Calculated properties

LiCu₂VF₇ in C2/c was studied in PBE+U, where its unit-cell volume equals 577.3 Å³ and its number of atoms in the cell equals 44.

Within GGA-PBEsol, CsCl-type TiTc is found to have a volume of the unit cell (2 atoms) of 28.88 Å³ and a volume per atom of 14.44 Å³.

IrMn₇ in Fm-3m was studied in r²SCAN (remark: doubtful), where its cell volume equals 482.2 Å³ and its number of atoms in the cell equals 32.

Sr₃ZrSn₂O₉ in Cmmm was studied in MACE-MPA-0 (machine-learned potential), where its unit cell volume (Z = 2) equals 425.3 Å³.

BaLaTa₂N₅ in P4/mmm was studied in r²SCAN, where its unit cell volume (9 atoms) equals 132.8 Å³.

Ni₈GeSi₇ in Pm was studied in SevenNet-l3i5 (machine-learned potential), where its unit cell volume equals 197.5 Å³ and its number of formula units Z equals 1.

Sr₂SnBi₂ in Immm was studied in r²SCAN, where its unit cell volume equals 348.1 Å³ and its number of atoms in the cell equals 10.

Within r²SCAN, Y₂CdZnAs₂O₂ in P-4m2 is found to have a volume of the conventional unit cell of 145.0 Å³ and a number of formula units Z of 1.

BiSb₃Te₄Br₄ in Cm was studied in rVV10, where its volume of the conventional unit cell equals 847.3 Å³ and its number of formula units Z equals 2.

Within r²SCAN, InAl₃BN₅ in R3m is found to have a unit cell volume (hexagonal axes) of 315.5 Å³ and a number of formula units Z of 3.

AuSbS2 in P3m1 was studied in GGA-PBE, where its unit cell volume equals 107.8 Å³, its number of formula units Z equals 1 and its volume per atom equals 26.94 Å³.

Within r²SCAN+rVV10, (AsCl₃)(AsF₃) in P-1 is found to have a conventional cell volume of 355.8 Å³ and a number of formula units Z of 2.

Co₈P₈Te₅Se₃ in P1 was studied in HSE, where its conventional cell volume equals 381.2 Å³ and its number of atoms in the cell equals 24.

Within r²SCAN+rVV10, K₂SbAs in P2₁/c is found to have a unit cell volume of 540.5 Å³ and a number of atoms in the cell of 16.

HfNb₂Mo in P4/mmm was studied in GGA-PBEsol, where its unit cell volume (4 atoms) equals 71.15 Å³ and its volume per atom equals 17.79 Å³.

Within GGA-PBEsol, V₂CoMg in F-43m is found to have a cell volume (Z = 4) of 213.2 Å³ and a volume per atom of 13.32 Å³.

Within r²SCAN+D4, δ-vanadium mononitride is found to have a volume of the unit cell (8 atoms) of 70.64 Å³.

Na₂Sc₂TiSn₃O₁₂ in R3 was studied in MACE-MPA-0 (machine-learned potential), where its unit-cell volume (hexagonal axes, 60 atoms) equals 730.0 Å³.

LuAlO3 in R3c was studied in GGA-PBE, where its cell volume (hexagonal axes, Z = 6) equals 310.6 Å³.

Within GGA-PBEsol, La₂PtSe in P4/mmm is found to have a unit cell volume of 108.4 Å³, a number of formula units Z of 1 and a volume per atom of 27.11 Å³.

Ti₄Cr₂C₃P₃ in C2/c was studied in r²SCAN, where its cell volume V equals 574.1 Å³ and its number of formula units Z equals 4.

Within GGA-PBEsol, V2Pt3 in I4/mmm is found to have a unit cell volume of 140.2 Å³, a number of atoms in the cell of 10 and a volume per atom of 14.02 Å³.

Hg₃S₂Se in Cc was studied in GGA-PBEsol, where its unit cell volume (24 atoms) equals 635.1 Å³.

Within optB86b-vdW, indium(III) sulfide in P-3m1 is found to have a volume of the conventional unit cell (10 atoms) of 244.4 Å³.

Within r²SCAN, Ho₂ZnTiO₆ in P2₁/c is found to have a cell volume V of 224.6 Å³, a number of atoms in the cell of 20 and a volume per atom of 11.23 Å³.

Within r²SCAN+rVV10, Cs5OsTa4OF29 in P1 is found to have a cell volume (Z = 1) of 683.2 Å³.

Within MACE-MPA-0 (machine-learned potential), Y₂Mn₂O₃S₃ in P-4m2 is found to have a unit cell volume (10 atoms) of 172.1 Å³ and a volume per atom of 17.21 Å³.

Within r²SCAN, Th₃AlC in Pm-3m is found to have a unit-cell volume (5 atoms) of 128.8 Å³ and a volume per atom of 25.75 Å³.

Within r²SCAN+U, Li₂CrO₃ in Fddd is found to have a unit cell volume (Z = 16) of 779.5 Å³ and a volume per atom of 8.120 Å³.

InAlSb₂ in Cm was studied in MACE-MPA-0 (machine-learned potential), where its unit cell volume (8 atoms) equals 211.1 Å³.

Within r²SCAN, Cu₃VO₆ in C2/m is found to have a unit-cell volume (Z = 4) of 422.8 Å³.

hcp copper was studied in GGA-PBE, where its unit-cell volume equals 23.75 Å³ and its number of atoms in the cell equals 2.